Within r2SCAN+rVV10, Cmcm ScSi(010) on P-3m1 La2O3(01-11) (remark: this method failed a lab check: work of separation) is found to have a work of separation of 1.55 J/m².
Within r2SCAN+rVV10, BaZrO3(100) with a FePt(001) overlayer (remark: this method failed a lab check: work of separation) is found to have a work of separation of 1.50 J/m².
Er2O2Se(0001) with a Cu(111) overlayer was studied in r2SCAN+rVV10 (remark: this method failed a lab check: work of separation), where its work of separation equals 1.05 J/m².
Within r2SCAN+rVV10, YOF(0001) with a SbI3(0001) overlayer is found to have a work of separation of 0.23 J/m², a shortest distance across of 3.17 Å and an interface dipole of -0.05 eV.